BaMg7O8 (space group P-6m2)
functional: DFT (PBEsol)
remark: doubtful: the cell and its end members may not have kept one structure
energy of mixing from BaO and MgO in the P63/mmc structure: 222.1 meV/atom